DFT results

When InGa3Sc2N6 (R3) is calculated with r²SCAN, the unit cell volume (hexagonal axes) is 473.4 Å³ and the number of atoms in the cell is 36. We ran r²SCAN on Fe₃Co₃Ni₂ (Immm) and found that its unit-cell volume (Z = 2) is 179.4 Å³ and its volume per atom is 11.21 Å³. When GaNbO₄ (C2/m) is calculated with PET-OMat-S (machine-learned potential), the unit-cell volume (24 atoms) is 313.0 Å³. When Re₂RuB (Cmc2₁) is calculated with r²SCAN, the unit-cell volume is 193.4 Å³ and the number of atoms in the cell is 16. We ran PBEsol on CaPt₂SiGe (I4mm) and found that its unit cell volume (Z = 2) is 178.8 Å³. We ran PBEsol+D3(BJ) on RbNa₂BN₂ (I4/mmm) and found that its volume of the unit cell is 180.5 Å³ and its number of formula units Z is 2. When TlCdVO₄ (Cm) is calculated with r²SCAN, the cell volume V is 268.5 Å³, the number of formula units Z is 2 and the volume per atom is 19.18 Å³. We ran CAM-B3LYP on ordered Zn₀.₅Hg₀.₅S (I4̄2d) and found that its conventional cell volume (16 atoms) is 365.8 Å³. We ran SevenNet-0 (machine-learned potential) on CuAg3Bi2O8 (P-1) and found that its unit cell volume is 184.6 Å³ and its number of atoms in the cell is 14. We ran r²SCAN on Hf₄AlC₃ (P6₃/mmc) and found that its unit cell volume (16 atoms) is 233.0 Å³. When CaZrIr (P4/nmm) is calculated with SOGGA11, the conventional cell volume is 154.0 Å³ and the number of formula units Z is 2. When HfZrTi2Nb2N6 (C2) is calculated with PBEsol, the unit cell volume (24 atoms) is 252.1 Å³ and the volume per atom is 10.51 Å³. We ran HSEsol on TiVIr₆ (P6̄m2) and found that its unit cell volume is 108.6 Å³ and its number of formula units Z is 1. When ordered In₀.₅GaAl₀.₅Se₃ (R3) is calculated with PBEsol, the cell volume V (hexagonal axes) is 660.2 Å³, the number of atoms in the cell is 30 and the volume per atom is 22.01 Å³. We ran PBEsol on MnFeSi₂ (P2₁) and found that its cell volume V is 87.17 Å³, its number of atoms in the cell is 8 and its volume per atom is 10.90 Å³. When rocksalt SnTe is calculated with HSE06, the cell volume V (Z = 4) is 256.6 Å³.